Sb in place of Ge or Si at the interface of Ge on Si0.25Ge0.75(001) (1.59×10¹⁴ per cm²) was studied in DFT-HSE06 (remark: the alloy is an ordered stand-in), where its ΔE (substituting for Ge in bulk Si₀.₂₅Ge₀.₇₅, relative to the main interface site) equals -0.01 eV, its energy relative to the main interface site (Ge site, third atomic layer of Si₀.₂₅Ge₀.₇₅) equals 0.00 eV, its substitutional impurity energy on the germanium site in the second atomic plane of Si₀.₂₅Ge₀.₇₅, referenced to the principal interface site equals 0.01 eV and its energy difference ΔE for Ge-site substitution in bulk-like Ge, measured from the main interface site equals 0.03 eV.
Within DFT-r2SCAN, TbSF (space group P4/nmm) is found to have a ΔH_f of -3.38 eV/atom.
Within strained cells' levels (r2SCAN, without spin-orbit coupling), HgCd₂S₃ (space group Cc) is found to have a valence-band deformation potential of 2.2 eV.
Within r2SCAN+rVV10, Sr₅Ge₂P₆ (space group Pbam) is found to have a volume per atom of 25.3 Å^3/atom.
Within r2SCAN+rVV10, tantalum(V) fluoride (space group C2/c) is found to have an energy above the convex hull of 78 meV atom⁻¹, a cohesive energy of 5.54 eV/atom, a D_calc of 5.71 g/cc and a formation energy E_f calculated with spin–orbit coupling (SOC) of -3.407 eV/atom. In experiments on TaF5 (C2/m), the density is 4.981 g/cm³ (288 K, printed as specific gravity) and the formation enthalpy is -1905 kJ/mol (298 K).
Within DFT-r2SCAN, ScNiC₂ (space group P4/nmm) is found to have an interband imaginary permittivity ε″ at 0.5 eV of 17, an interband imaginary permittivity ε″ at 0.75 eV of 12, an interband imaginary permittivity ε″ at 1 eV of 13, an interband imaginary permittivity ε″ at 1.25 eV of 16, an interband imaginary permittivity ε″ at 1.5 eV of 20 and an interband imaginary permittivity ε″ at 2 eV of 18.
The (100) facet of Ir₂Sn₃ (space group C2/c) (9.9 Å slab) was studied in r2SCAN+SOC, where its N(E) within ~0.2 eV of E_F equals 0.430 states/eV per atom.
The (01-15) surface of Sr4AgF10 (space group R-3m) (ending in 5 F over Sr4Ag) was studied in DFT-r2SCAN, where its isotropic surface stress f (tensile positive) equals 1.4 N/m.
Cd₂PbSb₂ (space group P3̄m1) was studied in r2SCAN+rVV10 shifted to the HSE06 gap, where its theoretical offset of the absorption onset above the band gap equals 0.49 eV, its direct absorption onset at α = 10 μm⁻¹ equals 1.08 eV, its direct optical absorption coefficient α at λ = 589 nm equals 140 per μm and its ideal PCE at 0.5 μm absorber thickness (direct transitions only) equals 4.7 %.
distrontium silicide (space group P6₃/mmc) was studied in DFT-r2SCAN, where its electronic density of states at the Fermi level N(E_F) equals 0.043 per eV per atom.
Within r2SCAN+rVV10, InAlSe₃ (space group Cmc2₁) (T/K = 300) is found to have a median MFP of heat-carrying phonons of 65 nm, a median velocity of the phonons responsible for heat conduction of 2.0 km s⁻¹ and a median τ_ph (heat carriers) of 25 ps.
Within r2SCAN+rVV10, KAuZrTe3 (space group P21/m) is found to have an energy above the convex hull of 0.0 meV atom⁻¹, a cohesive energy of 3.96 eV/atom, a D_calc of 6.53 g/cc and a formation energy E_f calculated with spin–orbit coupling (SOC) of -0.912 eV/atom.
Ga7AlN4P4 (space group P3m1) (+3.38% shear strain between [0001] and [11-20]) was studied in DFT-r2SCAN, where its mean nearest-neighbor separation equals 2.082 Å.
Within RPA, hexagonal MnPtGa (space group P63/mmc) (on the r2SCAN structure) (remark: from α-Mn) is found to have a ΔH_f of -0.64 eV/atom.
YTeS (space group Cm) was studied in r2SCAN+rVV10, where its theoretical electronic band gap equals 1.41 eV.
LaGd₃ (space group P6₃/mmc) was studied in DFT-r2SCAN, where its modulus of rigidity equals 21 GPa and its tensile modulus equals 53 GPa.